| Formula | Functional | Remark | Density of states at the Fermi level [per eV per atom] | Bare band specific-heat coefficient γ_b [×10⁻⁴ k_B/K per atom] |
|---|---|---|---|---|
| amorphous Nb70Ge30 | r²SCAN | a learned potential made the glass | 0.61 | 1.7 |
| W–Cu–P metallic glass (56 at.% W, 39 at.% Cu and 5 at.% P) | r²SCAN | a learned potential made the glass; some cells are partly ordered | 0.54 | 1.6 |